Calculated properties

According to r²SCAN, Y$_3$Ni$_2$In$_3$ (#189) has a density of electronic states at ε$_F$ of 0.64 per eV per atom. According to r²SCAN, Fe$_3$Ni$_6$Al (#11) has a density of electronic states at ε$_F$ of 0.58 per eV per atom.